Simulation summary

formula	space group	method	result
Sr₂AmO₄	Pbam	HSE	calculated least direct gap 2.84 eV
Fr₂LiCr₃F₁₂	R-3m	HSE	calculated least direct gap 4.80 eV; calculated band gap with spin-orbit coupling 4.78 eV
CaHCl₂	C2/m	HSE	calculated least direct gap 7.31 eV; calculated band gap with spin-orbit coupling 7.13 eV
KNb₈O₁₄	Pbam	HSE	calculated least direct gap 0.35 eV
CsRb3I4	Pm-3m	HSE	calculated least direct gap 4.86 eV; calculated band gap with spin-orbit coupling 4.53 eV; calculated least direct gap with spin-orbit coupling 4.53 eV
IrSi₃As₂	P1	HSE	calculated least direct gap 1.48 eV; calculated band gap with spin-orbit coupling 1.02 eV; calculated least direct gap with spin-orbit coupling 1.38 eV
CuNbF6	Fm-3m	HSE	calculated least direct gap 1.95 eV; calculated band gap with spin-orbit coupling 1.90 eV
C₂₆H₃₀N₄O₉	C2	HSE	calculated least direct gap 3.70 eV; calculated band gap with spin-orbit coupling 3.70 eV
Fe3OF5	P1	HSE	calculated least direct gap 1.55 eV
AgC₂O₂	P2₁/c	HSE	calculated least direct gap 2.86 eV
C24H20O4PRe	I-4	HSE	calculated least direct gap 4.99 eV; calculated band gap with spin-orbit coupling 4.89 eV; calculated least direct gap with spin-orbit coupling 4.99 eV
NiPd2F8	C2/m	HSE	calculated least direct gap 2.64 eV
BiGeTe₃	P-31m	HSE	calculated least direct gap 0.77 eV
Cs2AgSbCl6 double perovskite	Fm-3m	r2SCAN+rVV10, corrected for spin-orbit coupling	calculated least direct gap 2.57 eV
Cs3IrF6	C2/m	r²SCAN	calculated least direct gap 3.12 eV; calculated band gap with spin-orbit coupling 2.75 eV
LaSc₃InN₅	P1	r²SCAN	calculated least direct gap 0.50 eV
C₆H₄Br₂ClN	P2₁/c	HSE	calculated least direct gap 4.17 eV; calculated band gap with spin-orbit coupling 4.09 eV
BaTcO4Cl	C2/m	HSE	calculated least direct gap 3.07 eV; calculated band gap with spin-orbit coupling 2.90 eV
NaLiPd₂F₆	R3	HSE	calculated least direct gap 3.88 eV
Mg₂Ni₃O₈	C2/m	HSE	calculated least direct gap 2.70 eV; calculated band gap with spin-orbit coupling 2.59 eV
Sr2GdRuO6	C2/m	HSE	calculated least direct gap 2.48 eV
Cs2HgSn	Cmcm	HSE	calculated least direct gap 0.74 eV; calculated band gap with spin-orbit coupling 0.72 eV
Ag8SF6	R-3	HSE	calculated least direct gap 1.28 eV; calculated band gap with spin-orbit coupling 1.08 eV
Au₂InAlTe₄	I222	HSE	calculated least direct gap 1.60 eV